Calculated properties

Compound & Space group & Functional & Remark & Result \\
\hline
orthorhombic barium gallium selenide Ba$_{2}$GaSe & Cmcm & DFT-PBEsol & - & volume of the conventional unit cell 567.2 Å³; number of formula units Z 4 \\
NdVO4 & I41/amd & revTPSS & - & volume of the conventional unit cell (24 atoms) 350.6 Å³; volume per atom 14.61 Å³ \\
AgTlS & P-6m2 & N12 & - & cell volume V (Z = 1) 71.92 Å³ \\
rhombohedral ordered MnGe$_{0.25}$Si$_{0.75}$ & R3 & DFT-r2SCAN & - & volume of the unit cell (hexagonal axes, 24 atoms) 293.0 Å³; volume per atom 12.21 Å³ \\
trigonal elemental selenium & P3$_{1}$21 & DFT-r2SCAN & doubtful: it relaxed to a cell whose proportions differ from the given one's by over 8% & volume of the conventional unit cell (3 atoms) 87.01 Å³ \\
monoclinic bismuth iron lead oxide BiFePbO$_{5}$ & C2/m & PBE+U & - & volume of the conventional unit cell 477.1 Å³; number of atoms in the cell 32 \\
trigonal hafnium carbide Hf$_{3}$C$_{2}$ & P$\bar{3}$m1 & DFT-HSE06 & - & unit cell volume (5 atoms) 74.60 Å³ \\
Pd2Ni2GeSi3 & Pm & DFT-PBEsol & - & conventional cell volume 109.0 Å³; number of formula units Z 1 \\
tetragonal intermetallic Rh$_{3}$Cu & I4/mmm & DFT-r2SCAN & - & unit cell volume (8 atoms) 105.9 Å³ \\
cubic barium tantalum oxide BaTaO$_{3}$ & Pm$\bar{3}$m & LAK & - & conventional cell volume 71.11 Å³; number of formula units Z 1 \\
tetragonal intermetallic WRuIr$_{2}$ & I$\bar{4}$m2 & DFT-PBEsol & - & unit cell volume 113.7 Å³; number of atoms in the cell 8 \\
tetragonal scandium silver gallium sulfide ScAg$_{2}$GaS$_{4}$ & I$\bar{4}$ & DFT (LDA) & - & volume of the unit cell (Z = 2) 343.1 Å³; volume per atom 21.44 Å³ \\
orthorhombic barium lanthanum copper telluride BaLaCuTe$_{3}$ & Pnma & r2SCAN+rVV10 & - & volume of the unit cell 795.8 Å³; number of atoms in the cell 24 \\
hexagonal gadolinium yttrium nitride GdYN$_{2}$ & P$\bar{6}$m2 & DFT-PBEsol & - & conventional cell volume 68.46 Å³; number of atoms in the cell 4 \\
tetragonal LaRuAsO & P4/nmm & DFT-HSE06 & - & unit cell volume (Z = 2) 144.3 Å³ \\
orthorhombic intermetallic HgCu$_{2}$Bi & Pmmn & DFT-PBEsol & - & cell volume V (8 atoms) 153.7 Å³ \\
monoclinic Zr$_{4}$S$_{5}$O$_{3}$ & Pm & r2SCAN+D3(BJ)-ATM & - & cell volume (Z = 1) 222.2 Å³ \\
orthorhombic erbium monosilicide & Cmcm & DFT-PBE & - & volume of the conventional unit cell (8 atoms) 167.9 Å³; volume per atom 20.99 Å³ \\
monoclinic silver gold tin oxide AgAuSnO$_{2}$ & C2/c & DFT-PBEsol & - & volume of the conventional unit cell 325.0 Å³; number of formula units Z 4 \\
trigonal cesium gadolinium copper phosphide CsGdCu$_{2}$P$_{2}$ & P$\bar{3}$m1 & DFT-r2SCAN & - & unit cell volume (6 atoms) 132.8 Å³; volume per atom 22.13 Å³ \\
rhombohedral calcium palladium fluoride CaPdF$_{6}$ & R$\bar{3}$ & RPBE & - & volume of the conventional unit cell (hexagonal axes) 358.2 Å³; number of formula units Z 3; volume per atom 14.92 Å³ \\
HfGeO4 & P-4m2 & DFT-PBEsol & - & conventional cell volume 62.29 Å³; number of atoms in the cell 6; volume per atom 10.38 Å³ \\
NaNbTe2 & P6_3/mmc, hexagonal & r2SCAN+rVV10 & - & unit cell volume 200.5 Å³; number of formula units Z 2 \\
rhombohedral indium gallium arsenide In$_{4}$GaAs$_{5}$ & R3m & PET-MAD-S 1.6 (machine-learned potential) & - & volume of the conventional unit cell (hexagonal axes) 819.7 Å³; number of formula units Z 3 \\